Calculated properties

* AlCl4 (C2/m): r2SCAN+rVV10 mean electron mass 1.60 m_e
* Mn3Ti(PO4)4 (Pm): r2SCAN+U energy above hull 28 meV/atom, density 3.46 g/cm³
* L10 CoPt: r2SCAN meta-GGA states at the Fermi level 0.70 per eV per atom
* ZrB2 (11-20)/NbAs (001) stack, fit 2: r2SCAN+rVV10 shortest distance across 2.17 Å
* La2CrC2 (P42/mnm): r2SCAN meta-GGA magnon bandwidth 349 meV
* NaCl-type cerium monoxide, neutral Ce vacancy (V_Ce), 32-atom simulation cell, Ce-rich chemical potentials: DFT (PBEsol) defect formation energy 2.82 eV
* Y2ScAl (P4mm): r2SCAN meta-GGA largest spin moment within a sphere 0.20 μB
* Ca3Ag3Zn8 (Immm): r2SCAN meta-GGA (remark: metallic, and in good metals electrons carry most of the heat) bulk over shear modulus 2.35, longitudinal sound speed 4.09 km/s, transverse sound speed 2.13 km/s, mean sound speed 2.39 km/s, Debye temperature 267 K, minimum lattice thermal conductivity 0.66 W/(m K)
* Hf6O (P-31m): r2SCAN meta-GGA field gradient Vzz (Hf) -7.04 ×10²¹ V/m², field gradient's asymmetry (Hf) 0.93, quadrupole coupling size (Hf) 574 MHz, highest NQR line (Hf) 112 MHz, field gradient Vzz (O) -0.23 ×10²¹ V/m², field gradient's asymmetry (O) 0.00
* Nb2W2O11 (R-3m): DFT-LDA theoretical band gap 2.30 eV
* V2AuAl (P4/mmm): r2SCAN meta-GGA permittivity at 633 nm (ε1) 11, permittivity at 633 nm (ε2) 19
* BiSbTe3 (P2/m), hole carriers: HSE06 + spin-orbit coupling Seebeck coefficient at 600 K (doping 1e+18 per cm³) 51 μV/K, Seebeck coefficient at 600 K (doping 1e+19 per cm³) 145 μV/K, Seebeck coefficient at 600 K (doping 1e+20 per cm³) 173 μV/K
* Ba4YAsO8 (Cmmm): MVS mean electron mass 0.55 m_e
* Pd2GaTe (P2_1/c): r2SCAN meta-GGA mean Bader basin volume (Pd) 18.3 Å³, mean Bader basin volume (Ga) 13.6 Å³, mean Bader basin volume (Te) 25.9 Å³
* Na2MnSe3 (C2/m): r2SCAN meta-GGA mean electron mass 1.90 m_e
* Sc2VFe3 (P63/mmc): r2SCAN meta-GGA field gradient Vzz (Sc) -0.61 ×10²¹ V/m², field gradient's asymmetry (Sc) 0.00, quadrupole coupling size (Sc) 3.24 MHz, highest NQR line (Sc) 0.695 MHz, field gradient Vzz (V) -5.60 ×10²¹ V/m², field gradient's asymmetry (V) 0.00